Calculated properties

## TiZrCa₂Si₂O₁₀ (P-1, triclinic), substitutional niobium impurity at the titanium site
r2SCAN with HSE06 band edges results
remark: further charges may be stable
zero-phonon transition energy for hole capture by the q = 0 defect: 3.94 eV
Franck-Condon shift dFC for capture of a hole by a center of charge 0: 1.00 eV
avg. phonon energy (h⁺ capture at q = 0): 87 meV
lower bound on the Huang–Rhys factor S for hole capture in charge state 0: 11.5
photoluminescence peak energy for radiative recombination of a valence-band hole with the defect in charge state 0: 2.94 eV

## CdSiAsP (I2₁2₁2₁, orthorhombic), silicon monovacancy
r2SCAN with HSE06 band edges results
remark: further charges may be stable
zero-phonon transition energy for hole capture by the q = -3 defect: 1.36 eV
Franck-Condon shift dFC for capture of a hole by a center of charge -3: 0.26 eV
avg. phonon energy (h⁺ capture at q = -3): 15 meV
lower bound on the Huang–Rhys factor S for hole capture in charge state -3: 17.2
classical activation barrier to radiationless hole capture at a centre of charge -3: 1.14 eV
photoluminescence peak energy for radiative recombination of a valence-band hole with the defect in charge state -3: 1.09 eV